r2SCAN+rVV10 predicts that CsK₂MoS₄ (Fmm2, no. 42) has an average electron effective mass of 2.80 m_0.
MACE-MPA-0+D3(BJ) (machine-learned potential) predicts that Ag2Zn2TeO6 (C2/m) (at 4 GPa) has a lowest zone-center optical phonon frequency (negative if imaginary) of 34.37 cm-1.
r2SCAN meta-GGA predicts that Rb₂ThSi₃O₉ (P6₃/m, no. 176) has a r²SCAN energy gap without spin-orbit interaction of 5.23 eV.
r2SCAN meta-GGA gives SrScS2 (R-3m) a ρ of 3.75 g/cc, an energy relative to competing phases of 89 meV/atom, a cohesive energy of the solid of 5.13 eV atom⁻¹ and a density of states at the Fermi level of 0.45 per eV per atom.
r2SCAN meta-GGA gives Ti₂AuIn (P4/mmm, no. 123) a stiffness coefficient c11 of 165 GPa, a stiffness coefficient c12 of 117 GPa, a stiffness coefficient c13 of 101 GPa, a stiffness coefficient c33 of 175 GPa, a stiffness coefficient c44 of 82.3 GPa and a stiffness coefficient c66 of 88.7 GPa.
HSE06 hybrid DFT predicts that hydrogen in an interstitial position in InAlP₂ (I-42d, no. 122) has a (1+/1-) charge transition level above the VBM of 1.43 eV and a (1+/1-) charge transition level below the CBM of 0.92 eV.
r2SCAN meta-GGA gives CdHgZn₃S₅ (R3m, no. 160) an a of 3.933 angstrom, a lattice constant c of 49.00 angstrom, a ρ of 5.080 g/cc and a mean nearest-neighbour distance of 2.373 angstrom.
r2SCAN meta-GGA predicts that Fe₄Co₃ (C2/m, no. 12) has an average QTAIM atomic volume of Fe of 11.2 Å3 and an average QTAIM atomic volume of Co of 11.8 Å3.
r2SCAN meta-GGA gives FrRuF6 (R-3m) a largest local spin moment inside an integration sphere of 1.63 μB.
r2SCAN meta-GGA gives tetragonal VIr ([110]–[001] shear strain: +5.4%) a lowest zone-center optical phonon frequency (negative if imaginary) of 154.5 cm-1.
HSE06 with spin–orbit coupling gives YAl₃C₃ (P6₃/mmc, no. 194) an undoped conductivity σ divided by scattering time τ at 300 K of 2e-05 ×10¹⁸ per Ω m s, an undoped conductivity σ divided by scattering time τ at 600 K of 0.019 ×10¹⁸ per Ω m s and an undoped conductivity σ divided by scattering time τ at 900 K of 0.24 ×10¹⁸ per Ω m s.
r2SCAN meta-GGA predicts that WGeAs (C2/m, no. 12) has a smallest arsenic–arsenic separation d_min of 2.43 angstrom, a shortest W–As bond length of 2.55 angstrom and a shortest W–Ge bond length of 2.69 angstrom.
r2SCAN+rVV10 gives KBr (110) (rock salt structure) covered by Pd (001) (remark: this method failed a lab check: a work of adhesion's change between two substrates) a work of interfacial separation per unit area of 0.690 J/m², a min(W_sep, 2γ_metal) of 0.693 J/m² and a contact angle θ of 132 deg.
r2SCAN meta-GGA gives Ti3Au4In (P4/mmm) an ε″ (interband, 0.5 eV) of 59, an ε″ (interband, 0.75 eV) of 45, an ε″ (interband, 1 eV) of 33, an ε″ (interband, 1.25 eV) of 30, an ε″ (interband, 1.5 eV) of 27 and an ε″ (interband, 2 eV) of 17.
r2SCAN meta-GGA predicts that La₂MnZnC (P4/mmm, no. 123) has a per-atom electron population of the occupied Zn(3d) states of 10, a Zn 3d-band center vs. EF (occupied states) of -7.14 eV, a per-atom electron population of the occupied C(2p) states of 3.4 and a C 2p-band center vs. EF (occupied states) of -2.39 eV.
r2SCAN+rVV10 with HSE06 band edges gives magnesium at the praseodymium position in NaPrTe₂ (Fd-3m, no. 227) (remark: further charges may be stable) an emission linewidth at 300 K for electron capture by the 0 charge state of 0.40 eV.
r2SCAN meta-GGA predicts that LaCu₂Al₅ (Immm, no. 71) has a N(EF) of 0.29 per eV per atom.
r2SCAN meta-GGA predicts that NbAuAl (Cmcm, no. 63) has a mean density of states in a window of roughly ±0.4 eV centred on EF of 0.641 states/eV per atom.
r2SCAN meta-GGA predicts that HfMoNiSi₂ (I-4m2, no. 119) (in the unit cell of HfCoNiSi₂) has a lowest zone-center optical phonon frequency (negative if imaginary) of 130.9 cm-1.
r2SCAN with HSE06 band edges gives an oxygen monovacancy in YSc₃O₆ (Ia-3, no. 206) (remark: further charges may be stable) a (2+/1+) charge transition level above the VBM of 3.22 eV, a (2+/1+) charge transition level below the CBM of 2.19 eV, a (1+/0) charge transition level above the VBM of 4.05 eV and a (1+/0) charge transition level below the CBM of 1.36 eV.
r2SCAN with spin–orbit coupling gives holes in ScNbS4 (C2/m) (remark: The undoped crystal's own electrons and holes change the coefficient by 10 μV/K or more up to 10²⁰ per cm³ at 300 K, up to 10²⁰ at 600 K and up to 10²⁰ at 900 K, and the second set's often at heavier doping and lower temperature too. Those values, of which some even have their sign reversed, hang on the gap, and on giving electrons and holes the same relaxation time. r2SCAN usually makes a gap too narrow. HSE06 gives these bands a gap of 0.32 eV) a peak relaxation-time-normalized power factor at 600 K with S at least 100 μV K⁻¹ in absolute value of 30 ×10¹⁰ W/(m K² s).
r2SCAN meta-GGA gives SrEuH2Cl2 (P4mm) a stiffness coefficient c11 of 83.0 GPa, a stiffness coefficient c12 of 23.6 GPa, a stiffness coefficient c13 of 30.6 GPa, a stiffness coefficient c33 of 62.1 GPa, a stiffness coefficient c44 of 30.1 GPa and a stiffness coefficient c66 of 32.6 GPa.
r2SCAN meta-GGA predicts that the Ba₂AgTeO₆(112) surface (I4/m, no. 87) (O termination above O and O) has a sphere-integrated magnetisation of the outermost silver atoms of 0.01 μB.
r2SCAN meta-GGA gives La₂MgPt₃Ge₄ (P-4m2, no. 115) a Mg quadrupolar coupling magnitude of 3.25 MHz and a highest-frequency Mg NQR line of 0.975 MHz.